Calculated properties

We ran r2SCAN on AlPd₄Hf₃ [P4/mmm] and found that its nearest neighbours (Hf–Pd) is 2.73 Å and its nearest neighbours (Pd–Al) is 2.73 Å.